orthorhombic Ag-Zn-Ga compound AgZn3Ga (No. 63)
functional: r²SCAN
interband ε2 (3 eV): 12
interband ε2 (5 eV): 2.4